DFT results

* tetragonal Au2 Sn1 Te4 Zn1 [I-42m]: r²SCAN unit-cell volume (Z = 2) 505.3 Å³
* orthorhombic S1 Se1 W1 [Imm2]: PET-OMAD-S+D3(BJ) (machine-learned potential) unit-cell volume (Z = 8) 425.6 Å³
* MnCo2Ge2 [I4/mmm]: PBE unit-cell volume (Z = 2) 143.9 Å³
* orthorhombic Mg1 O6 V2 [Amm2]: PBEsol unit-cell volume 267.8 Å³, number of formula units Z 2